Calculated properties

| Crystal | Symmetry | Case | Functional | Result |
|---|---|---|---|---|
| orthorhombic intermetallic TiWPtAl3 | Amm2 | uniaxial [010] strain of -1% | PBEsol | lowest zone-centre optic mode frequency (negative when imaginary) 111.8 cm-1 |
| tetragonal intermetallic SrIr2In2 | I4/mmm | - | PBEsol | lowest zone-centre optic mode frequency (negative when imaginary) 75.47 cm-1; ρ_ph(300 K) in the ab plane 21.87 μΩ-cm; ρ_c (phonon-limited, 300 K) 12.75 μΩ-cm; electron-phonon interaction constant lambda 0.296; electron mean free path λ (300 K) 10.45 nm |
| Cd2Sn2BiAs3 | C2 | - | PET-MAD-S 1.6 (machine-learned potential) | lowest zone-centre optic mode frequency (negative when imaginary) 36.81 cm-1 |
| orthorhombic intermetallic Ag2CuIn | Pmmm | - | HSE06 | lowest zone-centre optic mode frequency (negative when imaginary) 84.07 cm-1 |
| Ga2S2Se | Cc | -3% biaxial strain in the (001) plane, other dimensions held | PBEsol | lowest zone-centre optic mode frequency (negative when imaginary) 59.43 cm-1 |
| cubic CaTiO3 | Pm-3m | - | HISS | lowest zone-centre optic mode frequency (negative when imaginary) -93.34 cm-1 |
| orthorhombic CdZrO3 (cadmium zirconate) | Pnma | using the CaZrO3 cell parameters | r2SCAN+D3(BJ)-ATM | lowest zone-centre optic mode frequency (negative when imaginary) -33.58 cm-1; mean high-frequency relative permittivity 4.910; isotropically averaged refractive index n(λ → ∞) 2.216 |
| cubic lithium copper titanium selenide LiCu3TiSe4 | P-43m | - | r2SCAN | lowest zone-centre optic mode frequency (negative when imaginary) 69.04 cm-1 |
| CaO2 | Immm | -0.75% biaxial strain in the (100) plane | r2SCAN | lowest zone-centre optic mode frequency (negative when imaginary) 233.8 cm-1; mean κ_lat (T = 300 K) 15.96 W/mK; average κ_L at 300 K (isotopically pure) 16.13 W/mK |
| orthorhombic ordered Rb0.5Li0.5Cl | Cmcm | - | r2SCAN | lowest zone-centre optic mode frequency (negative when imaginary) 26.47 cm-1; mean high-frequency relative permittivity 2.384; isotropically averaged refractive index n(λ → ∞) 1.544 |
| monoclinic ordered Zr0.5Ti0.5Te2 | P2/m | biaxial ε_∥ = +2.4%, (100) plane | LDA | lowest zone-centre optic mode frequency (negative when imaginary) 79.74 cm-1 |
| monoclinic magnesium tantalum oxide Mg2Ta2O7 | C2/m | - | PBEsol | lowest zone-centre optic mode frequency (negative when imaginary) 29.41 cm-1; mean high-frequency relative permittivity 3.547; isotropically averaged refractive index n(λ → ∞) 1.883 |